DFT results

| crystal | symmetry | functional | result |
|---|---|---|---|
| Co8NiAg | P3m1 | EAM (force field) | unit cell volume (Z = 1) 117.9 Å³ |
| monoclinic Gd4B3C4 | P2/m, #10 | r²SCAN | unit cell volume 158.7 Å³; number of formula units Z 1; volume per atom 14.43 Å³ |